Computed values

Ba2SrZnS4 (space group Cmmm)
functional: DFT (LDA)
electron effective mass: 0.21 m_e

FeNiPd4 (space group Cmmm)
functional: DFT (r2SCAN)
iron electric field gradient (Vzz): -1.69 ×10²¹ V/m²
Fe quadrupolar asymmetry parameter ηQ: 0.17
nickel electric field gradient (Vzz): -3.12 ×10²¹ V/m²
Ni quadrupolar asymmetry parameter ηQ: 0.23
unsigned quadrupole coupling constant (QCC) of Ni: 12.2 MHz
highest nuclear quadrupole resonance frequency of nickel: 6.17 MHz

orthorhombic GaAlPAs (space group Pmm2, No. 25), -3% biaxial strain in the (001) plane
functional: DFT (PBEsol)
wavenumber of the lowest-lying optical phonon at the Brillouin zone centre (negative if imaginary): 86.19 cm-1
one-third of the trace of the high-frequency dielectric tensor: 10.28
direction-averaged n(0): 3.206

rhombohedral Li2PaSbO6 (space group R-3, No. 148)
functional: DFT (r2SCAN)
hole effective mass in the ab plane: 1.7 m_e
hole effective mass along c: 0.96 m_e

orthorhombic ScRhIrZn intermetallic (space group Pmmm, No. 47)
functional: DFT (r2SCAN)
stiffness matrix element C11: 243 GPa
stiffness matrix element C12: 155 GPa
stiffness matrix element C13: 153 GPa
stiffness matrix element C22: 271 GPa
stiffness matrix element C23: 122 GPa
stiffness matrix element C33: 280 GPa

glassy InSnZnOx (In:Sn:Zn = 72:22:6)
functional: r2SCAN+rVV10
remark: a learned potential made the glass
constant-volume specific heat (harmonic approximation, 500 K): 0.424 J/(g K)
constant-volume specific heat (harmonic approximation, 600 K): 0.436 J/(g K)

(100)-oriented monoclinic dibismuth triselenide surface (space group P21/m, No. 11), 21.7 Å film
functional: mBEEF
surface EA: 4.63 eV

orthorhombic CuGaTeSe (space group I212121, No. 24)
functional: HSE06 with spin–orbit coupling
Sa (undoped, 600 K): -554 μV K⁻¹
Sa (undoped, 900 K): -362 μV K⁻¹
Sb (undoped, 600 K): -545 μV K⁻¹
Sb (undoped, 900 K): -354 μV K⁻¹
intrinsic Seebeck coefficient along the c axis at 600 K: -572 μV K⁻¹
intrinsic Seebeck coefficient along the c axis at 900 K: -370 μV K⁻¹